r2SCAN+rVV10 predicts that BiCaLaO (space group P4/nmm) has a real part of the dielectric function at 633 nm of 12 and an imaginary dielectric function ε_2(633 nm) of 2.4.

DFT (PBEsol) predicts that KBaLaWO6 (space group F-43m) has a softest optical mode frequency at q = 0 (negative if unstable) of -118.1 cm-1.

r2SCAN+rVV10 predicts that Ba2BrCClN2 (space group Cm) has a conduction-band effective mass of 0.57 m0.

r2SCAN meta-GGA gives N4Na2ReTm (space group Pmn21) a hole effective mass along the c axis of 3.8 m0, a m_h* (∥ a) of 4.0 m0 and a hole mass along the b-axis of 12 m0.

r2SCAN meta-GGA gives chromium(III) nitride (space group I41md) a highest spin moment in any atom-centred sphere of 1.46 Bohr magnetons and an energy of the lowest competing magnetic order relative to the lowest altermagnetic order of -46 meV per magnetic atom. When CrN (phase not stated) is measured, the ordered moment is 2.4 μB (for Cr, 77 K).

r2SCAN meta-GGA gives H3O6P2Rb (space group P-1) (at 300 K) a force from third-order IFCs as % of that from second-order IFCs at classical thermal displacements of 15, a four-phonon scattering as a percentage of all scattering of heat-carrying phonons of 30 and a coherence contribution to lattice thermal conductivity in percent of 57.

r2SCAN with HSE06 band edges predicts that the Li_Sr defect in Ga2O6Sr3 (space group I4/mmm) (site 4e at 0 0 0.18, in the growth that favours it most) (remark: further charges may be stable) has an energy of defect formation with the Fermi level at the gap centre of 1.57 eV.

r2SCAN+rVV10 predicts that BCoY (space group P4/nmm) has an imaginary dielectric function ε_2 (interband only) at 3 eV of 7.3 and an imaginary dielectric function ε_2 (interband only) at 5 eV of 6.6.

HSE06 hybrid DFT gives F6RhTl (space group R-3) a softest optical mode frequency at q = 0 (negative if unstable) of 122.2 cm-1.

r2SCAN meta-GGA gives La8Ni2Ru (space group C2/m) a N(E_F) of 0.97 per eV per atom.

r2SCAN meta-GGA predicts that Cu15Ga4Si (space group P4/mmm) has a ρλ figure of merit along the worst transport axis of 10.2 ×10⁻¹⁶ Ω m².

r2SCAN meta-GGA predicts that Na2NbO6Ru (space group P21/c) has a closest Ru–O contact distance of 1.93 angstrom, a closest Nb–O contact distance of 1.97 angstrom and a closest Na–O contact distance of 2.39 angstrom.